Calculated properties

SrIrPdGaSn (P4/nmm, #129) was studied in r2SCAN, where its real part of the dielectric function at 633 nm equals -5.3 and its imaginary permittivity ε″ at 633 nm equals 16.
Within r²SCAN+rVV10, La5SbSe4 (Immm, #71) is found to have a real part of the dielectric function at 633 nm of 2.2 and an imaginary permittivity ε″ at 633 nm of 3.4.
Within r2SCAN, oP10-CrB4 is found to have a real part of the dielectric function at 633 nm of 12 and an imaginary permittivity ε″ at 633 nm of 17.
MgCu4Sn (F-43m, #216) was studied in r2SCAN, where its real part of the dielectric function at 633 nm equals -26 and its imaginary permittivity ε″ at 633 nm equals 36.
La7In (Fm-3m, #225) was studied in r2SCAN, where its real part of the dielectric function at 633 nm equals -19 and its imaginary permittivity ε″ at 633 nm equals 25.
Nb2Ru5GaSi2 (P4/mbm, #127) was studied in r2SCAN, where its real part of the dielectric function at 633 nm equals 7.1 and its imaginary permittivity ε″ at 633 nm equals 25.
α-TmAlB4 was studied in r2SCAN, where its real part of the dielectric function at 633 nm equals -0.64 and its imaginary permittivity ε″ at 633 nm equals 9.8.
LuNiGe3 (Cmmm, #65) was studied in r2SCAN, where its real part of the dielectric function at 633 nm equals 2.2 and its imaginary permittivity ε″ at 633 nm equals 22.
Y2RhZn (Amm2) was studied in r2SCAN, where its real part of the dielectric function at 633 nm equals -4.2 and its imaginary permittivity ε″ at 633 nm equals 16.
Within r2SCAN, Sr3Au6Sn2Si (P-3m1) is found to have a real part of the dielectric function at 633 nm of -2.1 and an imaginary permittivity ε″ at 633 nm of 15.
Within r²SCAN+rVV10, AgSn3Se6 (R3, #146) is found to have a real part of the dielectric function at 633 nm of 12 and an imaginary permittivity ε″ at 633 nm of 8.5.
Within r2SCAN, HfFe2Al5 (I4/mmm, #139) is found to have a real part of the dielectric function at 633 nm of 3.1 and an imaginary permittivity ε″ at 633 nm of 25.